Compound & Symmetry & Functional & Result \\
\hline
LiHf$_{3}$As$_{4}$ & Pm-3m, no. 221 & r²SCAN & unit cell volume 156.5 Å³; number of formula units Z 1 \\
TiCoRu3Si10 & R3m & PBE & unit cell volume (hexagonal axes, Z = 3) 673.1 Å³ \\
Rb$_{4}$Cd$_{4}$O$_{2}$SeS$_{3}$ & P1, no. 1 & HSE06 & unit cell volume 368.5 Å³; number of atoms in the cell 14 \\
CsHf2N3 & P-3m1 & r²SCAN & unit cell volume 91.18 Å³; number of formula units Z 1 \\